monoclinic Ca3 F2 N2 Sr1 [#13]; HSE06; net moment per formula unit 0.00 μB